We ran r2SCAN on 99Ru Mössbauer spectroscopy of Sc2Ru3Sn (P-3m1, #164) and found that its mean isomer shift against Ru metal is -0.43 mm/s.